Simulation summary

| Compound | Space group | Case | Theory | Remark | Result | lab value |
|---|---|---|---|---|---|---|
| Nd2O2Se | P-3m1 | hole carriers | HSE06 | - | absolute Seebeck coefficient S(T = 600 K) at doping level N = 1e+18 cm⁻³ 659 μV K⁻¹; absolute Seebeck coefficient S(T = 600 K) at doping level N = 1e+19 cm⁻³ 461 μV K⁻¹; absolute Seebeck coefficient S(T = 600 K) at doping level N = 1e+20 cm⁻³ 266 μV K⁻¹; absolute Seebeck coefficient S(T = 600 K) at doping level N = 1e+21 cm⁻³ 91 μV K⁻¹ | - |
| Ca5Au2N4 | P4/ncc | - | HSE06 | - | calculated band gap 1.13 eV | - |
| C6N6Te3 | P21/m | - | r2SCAN+D3(BJ) | - | direction-averaged hole mass mh (harmonic mean) 0.543 m_0 | - |
| MgSn2Se4 | C2 | - | r2SCAN+rVV10 | - | valence-band separation Ev1 − Ev2 0.97 eV | - |
| Rb2NaPdF6 | I4/mmm | - | r2SCAN | - | antiferromagnetic transition temperature 1.1 K; TMF 1.8 K; Curie–Weiss temperature -3.9 K; magnon bandwidth 1.2 meV; largest spin-wave velocity 0.53 km/s; lowest magnon propagation speed 0.37 km/s | Rb2NaPdF6 (Fm-3m): Curie-Weiss temperature = -10 K |
| BaSr2Ca9 | P4/mmm | - | r2SCAN | - | mean atoms-in-molecules (AIM) basin volume for Ba 42.8 Å^3; mean atoms-in-molecules (AIM) basin volume for Sr 32.4 Å^3; mean atoms-in-molecules (AIM) basin volume for Ca 50.9 Å^3 | - |
| LaSr electrode on a-HfO2 | - | - | r2SCAN | a learned potential made the glass | Φm,vac (separated metal slab) 2.627 eV | - |
| alpha-quartz GeO2 | - | complex formed by aluminum replacing germanium and interstitial hydrogen | r2SCAN | - | Eb for (Al_{Ge}–H_{i})⁺¹ from Al_{Ge}⁰ + H_{i}⁺¹ (energy cost of separating the pair) 0.47 eV; Eb for (Al_{Ge}–H_{i})⁰ from Al_{Ge}⁻¹ + H_{i}⁺¹ (energy cost of separating the pair) 1.24 eV | - |
| FePtAu2 | P4mm | - | r2SCAN | - | bulk modulus 174 GPa | - |
| Nb7Co | Pm-3 | - | r2SCAN | - | density 8.522 g/cc; ⟨dNN⟩ 2.624 Å; unit cell dimension a 5.170 Å; mean first-shell distance ⟨R⟩ for the Nb site 2.992 Å | - |
| CaSnN2 | I-42d | - | r2SCAN | - | density 4.914 g/cc; ⟨dNN⟩ 2.155 Å; unit cell dimension a 5.647 Å; cell length c 7.917 Å; Ca-site bond length averaged over the 4 nearest neighbours 2.403 Å | - |
| CuMoO4-III | P-1 | -1.5% biaxial strain parallel to (010) | r2SCAN | not the ground state | ε⊥ (normal to the (010) plane) 1.306 % | - |